DFT results

derived from AMSET without the carriers' screening of phonons (r2SCAN's bands fitted to HSE06's, with spin-orbit coupling), and from the phonons' Boltzmann equation (r2SCAN+rVV10) predicts that Rb2Na2Sn2Sb2BrCl (P-3m1) has a peak figure of merit with electrons at 600 K for the lattice scaled from 300 K of 1.25.